Within DFT-r2SCAN, Rh2CuAuZn2Ge in No. 44 is found to have a cell volume (Z = 2) of 193.2 Å³. Within DFT-r2SCAN, KCuC2N2 in No. 166 (remark: doubtful: two programs disagree under PBEsol) is found to have a cell volume (hexagonal axes, 18 atoms) of 403.0 Å³. Within TM, VMo5Si2 in P-4m2 is found to have a cell volume (Z = 1) of 113.9 Å³. Within DFT-r2SCAN, CdTiN2 in No. 156 is found to have a cell volume (4 atoms) of 48.34 Å³. Within DFT-r2SCAN, Be4Si3BC3N in No. 160 is found to have a cell volume (hexagonal axes) of 312.8 Å³ and a number of atoms in the cell of 36. Within DFT-PBE, TiNbAl4 in No. 22 is found to have a cell volume of 402.9 Å³ and a number of atoms in the cell of 24. HfZrCrMo3 in No. 160 was studied in HISS, where its cell volume (hexagonal axes, Z = 3) equals 307.5 Å³ and its volume per atom equals 17.08 Å³. YCuNiGe2 in No. 119 was studied in SCAN+rVV10, where its cell volume equals 158.4 Å³ and its number of formula units Z equals 2. inverse spinel Mg2SnO4 in No. 74 was studied in rigid-ion Morse (force field), where its cell volume equals 325.7 Å³ and its number of atoms in the cell equals 28. TiPoO4 in No. 18 was studied in r²SCANh, where its cell volume equals 149.0 Å³, its number of atoms in the cell equals 12 and its volume per atom equals 12.42 Å³. Within DFT-r2SCAN, Y6Rh2Al5InGe4 in Amm2 is found to have a cell volume of 720.7 Å³, a number of atoms in the cell of 36 and a volume per atom of 20.02 Å³. Within SevenNet-0 (machine-learned potential), LiHF2 in R-3m is found to have a cell volume (hexagonal axes, 12 atoms) of 107.2 Å³. Ga4Al2As3Sb3 in No. 156 was studied in DFT-r2SCAN, where its cell volume (Z = 1) equals 311.2 Å³. LaMg6Ga2 in No. 123 was studied in DFT-r2SCAN, where its cell volume (9 atoms) equals 204.9 Å³. Within MACE-MPA-0 (machine-learned potential), Rb2VCl3F in No. 71 (remark: not the ground state) is found to have a cell volume (14 atoms) of 372.1 Å³. Within PET-OMat-S (machine-learned potential), Hg2Cd4TeSSe4 in No. 8 is found to have a cell volume (Z = 2) of 733.5 Å³. Within PBE+U, CaV4O7 in C2/c is found to have a cell volume (Z = 4) of 732.0 Å³. PbMnF6 in No. 225 was studied in r²SCAN+U, where its cell volume equals 569.0 Å³ and its number of atoms in the cell equals 32. Pt2HfGe2 in No. 139 was studied in MS0, where its cell volume equals 169.5 Å³, its number of atoms in the cell equals 10 and its volume per atom equals 16.95 Å³. Ni5SbTe2 in No. 139 was studied in r²SCAN+rVV10, where its cell volume equals 270.1 Å³, its number of atoms in the cell equals 16 and its volume per atom equals 16.88 Å³. Within DFT-PBE, HfAu2 in No. 139 is found to have a cell volume (Z = 2) of 112.5 Å³. Within DFT-PBEsol, K3Sc7Zr3S15 in Cm is found to have a cell volume of 1225 Å³, a number of atoms in the cell of 56 and a volume per atom of 21.87 Å³. Within r²SCAN+D3(BJ), C6H3Br3 in No. 15 is found to have a cell volume (Z = 4) of 772.7 Å³ and a volume per atom of 16.10 Å³. SbTeI in No. 12 was studied in MS2, where its cell volume (Z = 4) equals 436.1 Å³ and its volume per atom equals 36.34 Å³.